First-principles data

Task: estimate the r²SCAN+rVV10 with HSE06 band edges result for LaYO₃(001) (Pnma) on a SiC(110) (F4̄3m) substrate.
Answer: valence offset (film less substrate) -1.68 eV and conduction offset (film less substrate) 2.46 eV

Q: What does r²SCAN give for Hf3Zn3N (Fd-3m)?
A: The magnetic moment is 0.00 μB per atom.

Task: estimate the r²SCAN result for CaYCo (C2/m).
Answer: resistivity times mean free path along worst axis 52.9 ×10⁻¹⁶ Ω m²

Q: What does BEEF-vdW give for the (010) surface of Pt₃Cu₂In (Cmmm, #65) (6.0 Å film)?
A: The theoretical band gap is 0.00 eV.

Task: estimate the r²SCAN+rVV10 result for C₄H₂₄Cl₇LuN₄ (Pba2, #32).
Answer: field gradient Vzz (Lu) 1.17 ×10²¹ V/m², field gradient's asymmetry (Lu) 0.68, quadrupole coupling size (Lu) 98.7 MHz and highest NQR line (Lu) 20.1 MHz

Q: What does SevenNet-l3i5 (machine-learned potential) give for Au₂Ag₃ (P2/m, #10)?
A: The formation energy is -0.04 eV per atom.

Task: estimate the r²SCAN+U result for LiSrPuBr₆ (P3̄1c, #163).
Answer: field gradient Vzz (Li) -0.01 ×10²¹ V/m², field gradient's asymmetry (Li) 0.20, quadrupole coupling size (Li) 0.0099 MHz, highest NQR line (Li) 0.005 MHz, field gradient Vzz (Sr) -0.24 ×10²¹ V/m² and field gradient's asymmetry (Sr) 0.14

Task: estimate the r²SCAN result for HoNi₂B₂ (C2/c, #15).
Answer: bulk modulus 177 GPa

In experiments on NbO2 (P42/mnm), the formation enthalpy is -797 kJ/mol, or -2.75 eV/atom (rutile type).
Q: What does PBEsol give for rutile NbO₂?
A: The formation energy is -2.62 eV per atom.

Q: What does the study of a defect (r²SCAN+rVV10, along one configuration coordinate) give for Tl on Cd's site in Mg4CdSe5 (P3m1)?
A: The width of the defect's emission band at half its height, at 300 K is 0.37 eV and the defect's Huang-Rhys factor is 17.8.

Task: estimate the r²SCAN result for a neutral zinc vacancy (V_Zn) in Ni₂Zn₃Si (Fd3̄m, #227) (Zn-rich).
Answer: unrelaxed formation energy 1.31 eV and change of net moment 0.0 μB

Task: estimate the an independent-particle absorption spectrum (r²SCAN, shifted to HSE06's gap) result for LaP₇ (P2₁/c, #14).
Answer: theoretical height of the onset of absorption above the band gap 0.22 eV

Experimentally, Fe2VAl (Fm-3m) has a thermal conductivity of 27 W/(m K) (Heusler, 300 K).
Task: estimate the HSE06 result for Fe₂VAl (Fm3̄m, #225) (temperature: 300, grain: 50).
Answer: lattice thermal conductivity in its best direction at 300 K by the Boltzmann equation in HSE06 104.89 W/(m K), mean lattice thermal conductivity with one isotope of each element at 300 K by the Boltzmann equation in HSE06 117.79 W/(m K), share of the heat-carrying phonons' scattering that is by four-phonon collisions at 300 K by the Boltzmann equation in HSE06 7.0 %, free path beyond which half of the heat is carried at 300 K by the Boltzmann equation in HSE06 77.3 nm, lattice thermal conductivity along a at 300 K by the Boltzmann equation in HSE06 104.89 W/(m K) and lattice thermal conductivity along b at 300 K by the Boltzmann equation in HSE06 104.89 W/(m K)

Q: What does r²SCAN give for ScIr₂Al (P4/mmm, #123)?
A: The electrons per atom (filled shells, Sc 3d) is 1.9, the band centre from the Fermi level (filled shells, Sc 3d) is -3.43 eV, the electrons per atom (filled shells, Ir 5d) is 8.1, the band centre from the Fermi level (filled shells, Ir 5d) is -3.65 eV, the electrons per atom (filled shells, Al 3p) is 2.2 and the band centre from the Fermi level (filled shells, Al 3p) is -5.02 eV.

Q: What does the study of adsorption in BEEF-vdW (on RPBE's structures) give for the (001) surface of W₂Al (I4/mmm, #139) (slab: large)?
A: The spread of the adsorption energy of H over BEEF-vdW's ensemble is 0.12 eV.

Task: estimate the r²SCAN + spin-orbit coupling result for electrons in Ag2HgGeS4 (I-42m) (remark: The undoped crystal's own electrons and holes change the coefficient by 10 μV/K or more up to 10¹⁸ per cm³ at 900 K, and the second set's often at heavier doping and lower temperature too. Those values hang on the gap, and on giving electrons and holes the same relaxation time. r2SCAN usually makes a gap too narrow. HSE06 gives these bands a gap of 1.22 eV).
Answer: highest power factor over relaxation time (with a coefficient of at least 100 microvolt per K, 900 K) 6.8 ×10¹⁰ W/(m K² s)

Task: estimate the r²SCAN result for Ca₄Ni₃(CN)₂C (C2/m, #12).
Answer: theoretical band gap 0.00 eV

Task: estimate the r²SCAN result for TiNiCuSn (F4̄3m, #216).
Answer: formation energy -0.28 eV per atom

Q: What does r²SCAN+rVV10 give for CsCeThTe₆ (Amm2, #38)?
A: The site moments (Ce) is 0.66 μB.

Q: What does r²SCAN give for LiAgGaF₅ (C2/c, #15)?
A: The electron density of states mass is 0.57 m_e, the effective density of conduction states at 300 K is 1.1e+19 per cm³, the distance to the next conduction band is 2.82 eV, the hole mass is 14 m_e, the hole density of states mass is 19 m_e and the effective density of valence states at 300 K is 2.1e+21 per cm³.

Q: What does r²SCAN give for a random alloy of Y₀.₅Dy₁.₅O₃ (Ia3̄, #206)?
A: The volume is 14.9 Å³ per atom.

Task: estimate the r²SCAN result for BaGaF5 (P212121).
Answer: gap slope with pressure 70.3 meV/GPa, theoretical gap slope with log volume -3.06 eV, theoretical least direct gap slope with log volume -3.12 eV and hydrostatic bulk modulus 43.6 GPa

Task: estimate the r²SCAN result for SrMgCr₂O₈ (P3̄m1, #164).
Answer: elastic constant (C11) 124 GPa, elastic constant (C12) 61.5 GPa, elastic constant (C13) 43.2 GPa, elastic constant (C33) 92.5 GPa, elastic constant (C44) 26.0 GPa and elastic constant (C14) 13.9 GPa

Q: What does r²SCAN give for SrAg₂SiSe₂S₂ (C2, #5)?
A: The energy above hull is 22 meV/atom, the cohesive energy is 3.84 eV/atom and the density is 4.87 g/cm³.